{"compound": "MgSc(CN2)N", "space_group": "R3m", "method": "r²SCAN", "remark": "without LO-TO splitting", "highest-frequency Γ mode without LO–TO splitting [cm⁻¹]": 2187}
{"compound": "double perovskite InKCs2F6", "method": "r²SCAN", "stiffness coefficient c11 [GPa]": 76.5, "stiffness coefficient c12 [GPa]": 17.8, "stiffness coefficient c44 [GPa]": 12.9}